Calculated properties

Crystal & Symmetry & Theory & Result \\
\hline
KReF$_{8}$ & P4/nmm, no. 129 & DFT-r2SCAN & per-atom electron population of the occupied K(3p) states 6.0; mean energy of the filled potassium 3p states measured from the valence band edge -9.27 eV; per-atom electron population of the occupied Re(5d) states 3.4; mean energy of the filled rhenium 5d states measured from the valence band edge -5.42 eV; per-atom electron population of the occupied F(2p) states 5.4; mean energy of the filled fluorine 2p states measured from the valence band edge -2.21 eV \\
HfTiSbAs & P$\bar{3}$m1, no. 164 & DFT-r2SCAN & per-atom electron population of the occupied Sb(5p) states 3.7; Sb 5p-band center vs. E$_{F}$ (occupied states) -3.22 eV; per-atom electron population of the occupied As(4s) states 1.5; As 4s-band center vs. E$_{F}$ (occupied states) -12.17 eV; per-atom electron population of the occupied As(4p) states 3.8; As 4p-band center vs. E$_{F}$ (occupied states) -4.21 eV \\
Ba$_{2}$PdO$_{4}$ & I4/mmm, no. 139 & DFT-r2SCAN & magnetic moment per atom 0.02 μ_B/atom \\
CaY4Pt5 & P4/mmm & DFT-r2SCAN & theoretical band gap E$_{g}$ 0.00 eV \\